First-principles data

Compound; Symmetry; Functional; Remark; Result
orthorhombic Zr2TiN4 (zirconium titanium nitride); Pnma; HSE06; -; net magnetic moment 0.00 μB/formula unit
orthorhombic NdNiC2 (neodymium nickel carbide); Amm2; r2SCAN; 4f moments left out; total magnetization 0.00 μB per formula unit
monoclinic NbSe2Cl2; C2/m; r²SCAN+rVV10; -; net magnetic moment 0.00 μB/formula unit
orthorhombic MnNiZn2Te4 (manganese nickel zinc telluride); Pmm2; TASK; another spin order may be lower; net magnetic moment 6.81 μB per formula unit
rhombohedral ScNi6Ge4 (scandium nickel germanide); R-3m; r2SCAN; the magnetic order is undecided; total spin moment 1.26 μB per formula unit
trigonal Ca4In2Te5 (calcium indium telluride); P-3m1; r2SCAN; -; total spin moment 0.00 μB/formula unit
trigonal Li-Ni-Al compound Li2NiAl3; P-3m1; r2SCAN; -; net magnetic moment 0.00 μB/formula unit
monoclinic Tl3SnSbSe4; Cm; r²SCAN+rVV10; -; total magnetization 0.00 μB per formula unit
monoclinic Nb-Rh compound Nb5Rh; C2/m; r2SCAN; -; magnetic moment 0.00 μB/formula unit
tetragonal Fe-Ni-Zn compound FeNi6Zn; P4/mmm; r2SCAN; -; total spin moment 6.42 μB/formula unit
tetragonal MgZn4S5 (magnesium zinc sulfide); I-4; r²SCAN+rVV10; -; total magnetic moment per formula unit 0.00 μB
TiMo8Pt; Pmma; PBE; -; net moment 0.00 μB/formula unit
tetragonal BaFeMnP2 (barium iron manganese phosphide); I-4m2; PBEsol; -; total magnetization 1.12 μB per formula unit
monoclinic FeTh2Se5 (iron thorium selenide); C2/c; r2SCAN; -; total magnetic moment 0.00 μB/formula unit
tetragonal Eu-Sc-Pt compound Eu3ScPt4; P4/mmm; LDA (VWN); another spin order may be lower; total spin moment per formula unit 20.40 μB
SbI2; Fd-3m; r²SCAN+rVV10; -; net magnetic moment 0.00 μB/formula unit